Calculated properties

K4Pd(PO4)2 (P-1) was studied in the Bethe-Salpeter equation for an X-ray absorption spectrum (on r2SCAN's bands) (remark: at one of O's 4 sites), where its X-ray absorption cross section at the first maximum of the oxygen K edge from the Bethe–Salpeter equation equals 1.46 Mb.